r2SCAN meta-GGA run on RbNa5Be8O11 in P-1 finished: CV at 50 K = 65 J/(mol K), CV at 100 K = 165 J/(mol K), CV at 200 K = 312 J/(mol K), CV at 298 K = 412 J/(mol K), CV at 600 K = 545 J/(mol K), CV at 1000 K = 592 J/(mol K)
r2SCAN meta-GGA run on ScCuIn in Pmma finished: E_hull = 8 meV per atom, cohesion energy = 3.86 eV atom⁻¹, Fermi-level density of states = 0.34 per eV per atom, band value of the electronic specific heat coefficient = 2.40 mJ/(mol K²), D_calc = 6.66 g cm⁻³
r²SCAN+rVV10 run on RhPdBi4 in P4/mmm finished: E_hull = 37 meV per atom, cohesion energy = 3.60 eV atom⁻¹, Fermi-level density of states = 0.41 per eV per atom, band value of the electronic specific heat coefficient = 5.88 mJ/(mol K²), D_calc = 11.47 g cm⁻³, formation energy with SOC = -0.122 eV atom⁻¹
PBEsol+DMFT run on IrRh2Co4 in C2/m, (100) surface, 8.5 Å film finished: Sommerfeld coefficient = 81.55 mJ/(mol K²)
r²SCAN+rVV10 run on Sb2TeSe2 in R3m finished: CV at 50 K = 66.5 J/(mol K), CV at 100 K = 103.0 J/(mol K), CV at 200 K = 118.5 J/(mol K), CV at 298 K = 122.0 J/(mol K), CV at 600 K = 124.0 J/(mol K), CV at 1000 K = 124.5 J/(mol K)
PBEsol+DMFT run on Zr2VN3 in Amm2, cell parameters taken from Nb2VN3 finished: Sommerfeld coefficient = 8.604 mJ/(mol K²)
r2SCAN meta-GGA run on Zr2Mo3Co in P6_3/mmc finished: E_hull = 76 meV per atom, cohesion energy = 5.59 eV atom⁻¹, Fermi-level density of states = 0.81 per eV per atom, band value of the electronic specific heat coefficient = 11.46 mJ/(mol K²), D_calc = 8.52 g cm⁻³
r²SCAN+rVV10 run on Ba2Ca2Rh in C2/m finished: E_hull = 44 meV per atom, cohesion energy = 3.11 eV atom⁻¹, Fermi-level density of states = 0.66 per eV per atom, band value of the electronic specific heat coefficient = 7.80 mJ/(mol K²), D_calc = 3.60 g cm⁻³